Q: What does rVV10 give for Mo2Pt2S5Te3 (space group #156)?
A: The conventional cell volume is 261.7 Å³ and the number of formula units Z is 1.

Q: What does DFT (r2SCAN) give for HfSiO4 (hafnium silicate) (space group #65)?
A: The unit-cell volume (Z = 2) is 120.9 Å³.

Task: estimate the DFT (PBEsol) result for GaAl3PAs3 (space group #38).
Answer: volume of the unit cell (16 atoms) 355.5 Å³

Task: estimate the PET-MAD-S 1.6 (machine-learned potential) result for Cd2NF (space group #227).
Answer: cell volume 920.4 Å³ and number of atoms in the cell 64

Task: estimate the DFT (r2SCAN) result for Sn6SiO8 (space group P63mc).
Answer: conventional cell volume (30 atoms) 549.9 Å³

Q: What does vdW-DF2 give for Sc3BiSe4Te2 (space group #8)?
A: The conventional cell volume is 609.0 Å³, the number of atoms in the cell is 20 and the volume per atom is 30.45 Å³.

Task: estimate the DFT (r2SCAN) result for Ca2Mg(BO3)2 (space group #166).
Answer: unit cell volume (hexagonal axes, 33 atoms) 347.8 Å³ and volume per atom 10.54 Å³

Q: What does r²SCAN+rVV10 give for Ge2Cl3F (space group #8)?
A: The unit cell volume is 308.8 Å³ and the number of atoms in the cell is 12.

Task: estimate the DFT (r2SCAN) result for zavaritskite (bismuth oxyfluoride).
Answer: unit-cell volume 87.08 Å³, number of formula units Z 2 and volume per atom 14.51 Å³

Task: estimate the DFT-LDA result for NiOBr (space group #59) (remark: doubtful).
Answer: volume of the conventional unit cell (Z = 2) 89.67 Å³ and volume per atom 14.94 Å³

Q: What does DFT (r2SCAN) give for Sc5PdGa4 (space group #123)?
A: The unit cell volume is 185.2 Å³, the number of formula units Z is 1 and the volume per atom is 18.52 Å³.

Q: What does PET-MAD-S 1.6+D3(BJ) (machine-learned potential) give for BiSeBr (bismuth selenobromide) (space group #186)?
A: The unit cell volume is 188.4 Å³, the number of formula units Z is 2 and the volume per atom is 31.40 Å³.